First-principles data

A15 RhNb3; DFT (r2SCAN); resistivity rise at 300 K 0.36 % per K; resistivity at 77 K 4.8 μΩ cm; resistivity of 8nm wire along best of three axes at 300 K 45 μΩ cm; current weighted mean free path at 300 K 5.0 nm; Drude lifetime at 300 K 10 fs; electronic thermal conductivity by Wiedemann Franz at 300 K 23 W/(m K)
orthorhombic Y4Sb3Te (Pmmm); PBEsol+SOC; resistivity rise at 300 K 0.36 % per K; resistivity at 77 K 3.5 μΩ cm; resistivity of 8nm wire along best of three axes at 300 K 37 μΩ cm; current weighted mean free path at 300 K 14 nm; Drude lifetime at 300 K 19 fs; electronic thermal conductivity by Wiedemann Franz at 300 K 36 W/(m K)